r2SCANh predicts that cubic rubidium trifluoromanganate has a spin moment of Mn of 4.25 μB.
r2SCAN gives the spinel cadmium aluminum oxide(311) surface in Fd-3m, cubic (remark: may be polar) a surface energy of 1.47 J/m².